DFT results

Task: estimate the HSE06 + spin-orbit coupling result for Ga2AlAsTe3 (Cm).
Answer: intrinsic Seebeck coefficient at 600 K with DOS scattering -422 uV/K and intrinsic Seebeck coefficient at 900 K with DOS scattering -265 uV/K